Computed values

Formula & Symmetry & Theory & Result \\
\hline
Li2TaNbO6 & R3 & MACE-MPA-0+D3(BJ) (machine-learned potential) & cell volume V (hexagonal axes) 319.6 Å³; number of formula units Z 3 \\
potassium hexafluorobromate & Fm3̄m & PBE0 & cell volume V 749.1 Å³; number of atoms in the cell 32 \\
rhombohedral Al4C3 & R-3m & PBE0 & cell volume V (hexagonal axes, 21 atoms) 239.6 Å³ \\
ruthenium tetroxide & C2/c & rVV10 & cell volume V (Z = 4) 297.9 Å³ \\
intermetallic Cs₄AuTlSn₃ & Cc & DFT-r2SCAN & cell volume V 1574 Å³; number of formula units Z 4 \\
NbHfSrLiO₆ & F4̄3m & MACE-MPA-0+D3(BJ) (machine-learned potential) & cell volume V (40 atoms) 531.8 Å³; volume per atom 13.29 Å³ \\
intermetallic AgGaSn & R3m & DFT-PBEsol & cell volume V (hexagonal axes, Z = 3) 185.3 Å³ \\
In4Te2SeS & P3m1 & DFT (LDA) & cell volume V (8 atoms) 244.2 Å³; volume per atom 30.53 Å³ \\
SrHf(BO3)2 & P21/m & DFT-r2SCAN & cell volume V 226.0 Å³; number of formula units Z 2 \\
intermetallic SrCaMg₃Ga & R3m & DFT-PBEsol & cell volume V (hexagonal axes, 18 atoms) 476.5 Å³ \\
Mg₃Rb₂GeP₄ & C222 & PET-MAD-S 1.6 (machine-learned potential) & cell volume V 515.6 Å³; number of atoms in the cell 20 \\
intermetallic Hf₂NbIn & Cmcm & r2SCAN+rVV10 & cell volume V (Z = 4) 326.2 Å³; volume per atom 20.39 Å³ \\
yttrium copper oxide (Y₃CuO₅) & P2₁/m & DFT-r2SCAN & cell volume V 549.0 Å³; number of formula units Z 4 \\
intermetallic MgHfPd₂ & Fm3̄m & DFT-PBEsol & cell volume V (Z = 4) 266.2 Å³ \\
CuAl & Pmmn & DFT-PBEsol & cell volume V 52.84 Å³; number of atoms in the cell 4 \\
hafnium zirconium selenide (Hf₃ZrSe₈) & Cmmm & DFT-PBEsol & cell volume V 536.6 Å³; number of formula units Z 2 \\
bismuth ruthenium titanium oxide (Bi₂RuTiO₆) & P4/mmm & SevenNet-0 (machine-learned potential) & cell volume V (10 atoms) 125.2 Å³ \\
YAu5 & P6/mmm & TM & cell volume V (Z = 1) 119.5 Å³ \\
intermetallic Th₅Pd₂ & C2/c & DFT-r2SCAN & cell volume V 804.4 Å³; number of atoms in the cell 28; volume per atom 28.73 Å³ \\
Ti₂O₇S & F222 & DFT-HSE06 & cell volume V 1422 Å³; number of atoms in the cell 80 \\
ruthenium silicide (RuSi₂) & Fm3̄m & DFT-PBE & cell volume V (Z = 4) 185.1 Å³; volume per atom 15.42 Å³ \\
NbSbP₂O₁₀ & P4mm & DFT-r2SCAN & cell volume V (14 atoms) 163.2 Å³; volume per atom 11.66 Å³ \\
Mn₂LiNI₂ & I4mm & DFT-r2SCAN & cell volume V 274.7 Å³; number of formula units Z 2 \\
Cs₄TeHI & I4mm & DFT-r2SCAN & cell volume V (Z = 2) 671.5 Å³ \\
barium oxide (BaO₄) & C2/c & DFT-PBEsol & cell volume V (20 atoms) 277.2 Å³ \\
HfGe₂Si & I4̄2d & DFT-HSE06 & cell volume V 291.8 Å³; number of atoms in the cell 16 \\
cesium hafnium selenide (Cs₂HfSe₃) & Cmcm & AM05 & cell volume V (24 atoms) 890.0 Å³ \\
V₂CP₂ & C2/m & DFT (LDA) & cell volume V (Z = 2) 110.7 Å³ \\
half-Heusler PbNiTi & F4̄3m & DFT-r2SCAN & cell volume V (12 atoms) 216.1 Å³; volume per atom 18.01 Å³ \\
praseodymium & P6₃/mmc & PET-OMat-S (machine-learned potential) & cell volume V (2 atoms) 73.64 Å³; volume per atom 36.82 Å³ \\
magnesium cadmium zinc telluride (MgCdZn₂Te₄) & I4̄ & r2SCAN+rVV10 & cell volume V 498.1 Å³; number of atoms in the cell 16 \\
intermetallic HfAu₄Ga & Cmmm & SevenNet-l3i5 (machine-learned potential) & cell volume V (Z = 2) 219.2 Å³ \\